Crystal; Space group; Functional; Result
ordered Sr0.5Ca1.5PI; R-3m, No. 166; r2SCAN; "volume of the conventional unit cell (hexagonal axes) 1497 Å³; number of atoms in the cell 48; volume per atom 31.19 Å³"
Mo2PdNiSi2; F-43m, No. 216; PBEsol; cell volume (Z = 16) 1462 Å³